Calculated properties

Q: What does PET-MAD-S 1.6 (machine-learned potential) give for Cd substituting for Mg in MgRhZn (I4mm) (1 in 9)?
A: The substitutional energy is 0.54 eV.

Task: estimate the r²SCAN+rVV10 result for a Ge-for-Si substitution (Ge_Si) in SrCu3Si2 (P63/mmc) (1 in 12) (remark: doubtful: it includes the strain energy of another functional's geometry).
Answer: substitutional energy -0.05 eV

Task: estimate the vdW-DF-cx result for a Sn-for-As substitution (Sn_As) in ZrNi5As (P4/mmm) (1 in 4) (remark: doubtful: it includes the strain energy of another functional's geometry).
Answer: substitutional energy 0.97 eV

Task: estimate the PET-OMat-S (machine-learned potential) result for an Au-for-Al substitution (Au_Al) in MnAl (manganese aluminum) (P4/mmm) (1 in 16).
Answer: substitutional energy 0.83 eV

Task: estimate the DFT-r2SCAN result for an Al-for-Zn substitution (Al_Zn) in SrZn2P2 (I4/mmm) (1 in 10).
Answer: substitutional energy 0.34 eV

Task: estimate the PET-OMat-S (machine-learned potential) result for an Au-for-Ni substitution (Au_Ni) in CoNi2Ga6 (P-3m1) (1 in 8).
Answer: substitutional energy 0.22 eV

Q: What does DFT-PBEsol give for Al substituting for Si (site 3 of 6) in GeSi3C (R3m) (1 in 18) (remark: doubtful: it relaxed to a cell whose proportions differ from the given one's by over 8%)?
A: The substitutional energy is 1.11 eV.

Task: estimate the DFT-HSE06 result for an Au-for-Cu substitution (Au_Cu) in Pd3CuGa2 (P4/mmm) (1 in 4).
Answer: substitutional energy 0.26 eV